| formula | functional | computed widest gap near the Fermi level [eV] | computed gap between filled and empty levels [eV] | experiment |
|---|---|---|---|---|
| scheelite-type zirconium silicate | evGW0@r²SCAN | 6.641 | 6.641 | ZrSiO4 (amorphous): band gap 6.0 eV |